{"formula": "(0 1 1)-oriented CeTmRu surface", "sg": "Pnma", "xc": "r²SCAN", "adsorption energy of H2O calculated with the r²SCAN functional [eV]": -1.05, "adsorption energy of NH3 calculated with the r²SCAN functional [eV]": -0.88, "r2SCAN adsorption energy difference (H2O minus NH3) [eV]": -0.177}